RbCr3S3 [P63/m] by r2SCAN → isochoric molar heat capacity at 50 K 42.7 J/(mol K), isochoric molar heat capacity at 100 K 94.5 J/(mol K), isochoric molar heat capacity at 200 K 143.5 J/(mol K), isochoric molar heat capacity at 298 K 158.9 J/(mol K), isochoric molar heat capacity at 600 K 170.8 J/(mol K), isochoric molar heat capacity at 1000 K 172.9 J/(mol K)
Rb₃NpO₄(OH)₂·3H₂O [C2/c] by r2SCAN → isochoric molar heat capacity at 50 K 103 J/(mol K), isochoric molar heat capacity at 100 K 183 J/(mol K), isochoric molar heat capacity at 200 K 267 J/(mol K), isochoric molar heat capacity at 298 K 319 J/(mol K), isochoric molar heat capacity at 600 K 399 J/(mol K), isochoric molar heat capacity at 1000 K 445 J/(mol K)
MnNiMg₆O₈ [P4/mmm] by r2SCAN+U → isochoric molar heat capacity at 50 K 13 J/(mol K), isochoric molar heat capacity at 100 K 83 J/(mol K), isochoric molar heat capacity at 200 K 230 J/(mol K), isochoric molar heat capacity at 298 K 306 J/(mol K), isochoric molar heat capacity at 600 K 371 J/(mol K), isochoric molar heat capacity at 1000 K 389 J/(mol K)
Hf₃O₃N₂ [Cmcm] by r2SCAN → isochoric molar heat capacity at 50 K 25.6 J/(mol K), isochoric molar heat capacity at 100 K 65.6 J/(mol K), isochoric molar heat capacity at 200 K 119.2 J/(mol K), isochoric molar heat capacity at 298 K 150.4 J/(mol K), isochoric molar heat capacity at 600 K 184.0 J/(mol K), isochoric molar heat capacity at 1000 K 193.6 J/(mol K)
CaLaGa3S7 [P21] by r2SCAN → isochoric molar heat capacity at 50 K 80 J/(mol K), isochoric molar heat capacity at 100 K 163 J/(mol K), isochoric molar heat capacity at 200 K 242 J/(mol K), isochoric molar heat capacity at 298 K 270 J/(mol K), isochoric molar heat capacity at 600 K 292 J/(mol K), isochoric molar heat capacity at 1000 K 296 J/(mol K)
tetragonal VNdO₄ by r2SCAN → isochoric molar heat capacity at 50 K 19.2 J/(mol K), isochoric molar heat capacity at 100 K 52.2 J/(mol K), isochoric molar heat capacity at 200 K 91.8 J/(mol K), isochoric molar heat capacity at 298 K 111.6 J/(mol K), isochoric molar heat capacity at 600 K 136.2 J/(mol K), isochoric molar heat capacity at 1000 K 144.6 J/(mol K)
GaInSr₂O₅ [Cmc2₁] by r2SCAN → isochoric molar heat capacity at 50 K 32.4 J/(mol K), isochoric molar heat capacity at 100 K 86.4 J/(mol K), isochoric molar heat capacity at 200 K 153.0 J/(mol K), isochoric molar heat capacity at 298 K 184.5 J/(mol K), isochoric molar heat capacity at 600 K 212.4 J/(mol K), isochoric molar heat capacity at 1000 K 220.5 J/(mol K)
Pd₂CoTe₂ [Ibam] by r2SCAN → isochoric molar heat capacity at 50 K 49.5 J/(mol K), isochoric molar heat capacity at 100 K 90.5 J/(mol K), isochoric molar heat capacity at 200 K 113.5 J/(mol K), isochoric molar heat capacity at 298 K 119.5 J/(mol K), isochoric molar heat capacity at 600 K 123.5 J/(mol K), isochoric molar heat capacity at 1000 K 124.0 J/(mol K)
hexagonal-diamond Ge [P63/mmc] by r2SCAN → isochoric molar heat capacity at 50 K 6.3 J/(mol K), isochoric molar heat capacity at 100 K 14.0 J/(mol K), isochoric molar heat capacity at 200 K 21.0 J/(mol K), isochoric molar heat capacity at 298 K 23.0 J/(mol K), isochoric molar heat capacity at 600 K 24.4 J/(mol K), isochoric molar heat capacity at 1000 K 24.8 J/(mol K) [lab value: Ge (diamond, Fd-3m): heat capacity 22.5 J/(mol K) (300 K)]
ordered Ba₀.₅Sr₀.₅S [P4/nmm] by r2SCAN+rVV10 → isochoric molar heat capacity at 50 K 17.4 J/(mol K), isochoric molar heat capacity at 100 K 34.8 J/(mol K), isochoric molar heat capacity at 200 K 45.0 J/(mol K), isochoric molar heat capacity at 298 K 47.6 J/(mol K), isochoric molar heat capacity at 600 K 49.4 J/(mol K), isochoric molar heat capacity at 1000 K 49.6 J/(mol K)
MgSr₂Sb₂ [Cmc2₁] by r2SCAN+rVV10 → isochoric molar heat capacity at 50 K 56.0 J/(mol K), isochoric molar heat capacity at 100 K 95.0 J/(mol K), isochoric molar heat capacity at 200 K 115.5 J/(mol K), isochoric molar heat capacity at 298 K 120.5 J/(mol K), isochoric molar heat capacity at 600 K 123.5 J/(mol K), isochoric molar heat capacity at 1000 K 124.5 J/(mol K)
BiGd₃O₇ [Cmcm] by r2SCAN → isochoric molar heat capacity at 50 K 48 J/(mol K), isochoric molar heat capacity at 100 K 109 J/(mol K), isochoric molar heat capacity at 200 K 188 J/(mol K), isochoric molar heat capacity at 298 K 224 J/(mol K), isochoric molar heat capacity at 600 K 260 J/(mol K), isochoric molar heat capacity at 1000 K 268 J/(mol K)
C₈H₁₀Br₂MnN₄O₂ [C2/c] by r2SCAN+rVV10 → isochoric molar heat capacity at 50 K 84 J/(mol K), isochoric molar heat capacity at 100 K 159 J/(mol K), isochoric molar heat capacity at 200 K 246 J/(mol K), isochoric molar heat capacity at 298 K 310 J/(mol K), isochoric molar heat capacity at 600 K 451 J/(mol K), isochoric molar heat capacity at 1000 K 540 J/(mol K)
Ag7NiF12 [R-3] by r2SCAN+U → isochoric molar heat capacity at 50 K 168 J/(mol K), isochoric molar heat capacity at 100 K 298 J/(mol K), isochoric molar heat capacity at 200 K 418 J/(mol K), isochoric molar heat capacity at 298 K 458 J/(mol K), isochoric molar heat capacity at 600 K 488 J/(mol K), isochoric molar heat capacity at 1000 K 494 J/(mol K)
V₂Pd₃S₈ [P3̄m1] by r2SCAN+rVV10 → isochoric molar heat capacity at 50 K 77 J/(mol K), isochoric molar heat capacity at 100 K 157 J/(mol K), isochoric molar heat capacity at 200 K 246 J/(mol K), isochoric molar heat capacity at 298 K 282 J/(mol K), isochoric molar heat capacity at 600 K 312 J/(mol K), isochoric molar heat capacity at 1000 K 320 J/(mol K)
B2 RhMg by r2SCAN → isochoric molar heat capacity at 50 K 11.4 J/(mol K), isochoric molar heat capacity at 100 K 26.6 J/(mol K), isochoric molar heat capacity at 200 K 40.8 J/(mol K), isochoric molar heat capacity at 298 K 45.4 J/(mol K), isochoric molar heat capacity at 600 K 48.6 J/(mol K), isochoric molar heat capacity at 1000 K 49.4 J/(mol K)
CuBiO₃ [P2₁/c] by r2SCAN → isochoric molar heat capacity at 50 K 23.0 J/(mol K), isochoric molar heat capacity at 100 K 46.5 J/(mol K), isochoric molar heat capacity at 200 K 80.0 J/(mol K), isochoric molar heat capacity at 298 K 98.5 J/(mol K), isochoric molar heat capacity at 600 K 117.0 J/(mol K), isochoric molar heat capacity at 1000 K 121.5 J/(mol K)
CoNbP [Pnma] by r2SCAN → isochoric molar heat capacity at 50 K 8.1 J/(mol K), isochoric molar heat capacity at 100 K 31.2 J/(mol K), isochoric molar heat capacity at 200 K 56.4 J/(mol K), isochoric molar heat capacity at 298 K 65.4 J/(mol K), isochoric molar heat capacity at 600 K 72.3 J/(mol K), isochoric molar heat capacity at 1000 K 73.8 J/(mol K)
BiMnO₅P [P2₁/c] by r2SCAN+U → isochoric molar heat capacity at 50 K 31.2 J/(mol K), isochoric molar heat capacity at 100 K 70.4 J/(mol K), isochoric molar heat capacity at 200 K 117.6 J/(mol K), isochoric molar heat capacity at 298 K 144.0 J/(mol K), isochoric molar heat capacity at 600 K 179.2 J/(mol K), isochoric molar heat capacity at 1000 K 191.2 J/(mol K)
HfTiS4 [C2/m] by r2SCAN+rVV10 → isochoric molar heat capacity at 50 K 30.0 J/(mol K), isochoric molar heat capacity at 100 K 72.0 J/(mol K), isochoric molar heat capacity at 200 K 118.8 J/(mol K), isochoric molar heat capacity at 298 K 134.4 J/(mol K), isochoric molar heat capacity at 600 K 145.8 J/(mol K), isochoric molar heat capacity at 1000 K 148.2 J/(mol K)
SrCaSn2Te4 [P2/m] by r2SCAN+rVV10 → isochoric molar heat capacity at 50 K 116.8 J/(mol K), isochoric molar heat capacity at 100 K 170.4 J/(mol K), isochoric molar heat capacity at 200 K 191.2 J/(mol K), isochoric molar heat capacity at 298 K 196.0 J/(mol K), isochoric molar heat capacity at 600 K 198.4 J/(mol K), isochoric molar heat capacity at 1000 K 199.2 J/(mol K)
Rb2S2 [Immm] by r2SCAN+rVV10 → isochoric molar heat capacity at 50 K 50.0 J/(mol K), isochoric molar heat capacity at 100 K 76.8 J/(mol K), isochoric molar heat capacity at 200 K 90.4 J/(mol K), isochoric molar heat capacity at 298 K 94.8 J/(mol K), isochoric molar heat capacity at 600 K 98.4 J/(mol K), isochoric molar heat capacity at 1000 K 99.2 J/(mol K)
Ta3N5 [Cmcm] by r2SCAN → isochoric molar heat capacity at 50 K 25.6 J/(mol K), isochoric molar heat capacity at 100 K 61.6 J/(mol K), isochoric molar heat capacity at 200 K 112.8 J/(mol K), isochoric molar heat capacity at 298 K 143.2 J/(mol K), isochoric molar heat capacity at 600 K 180.8 J/(mol K), isochoric molar heat capacity at 1000 K 192.0 J/(mol K)
La₂CaSe₄ [P2/m] by r2SCAN+rVV10 → isochoric molar heat capacity at 50 K 71.4 J/(mol K), isochoric molar heat capacity at 100 K 132.3 J/(mol K), isochoric molar heat capacity at 200 K 162.4 J/(mol K), isochoric molar heat capacity at 298 K 168.7 J/(mol K), isochoric molar heat capacity at 600 K 172.9 J/(mol K), isochoric molar heat capacity at 1000 K 174.3 J/(mol K)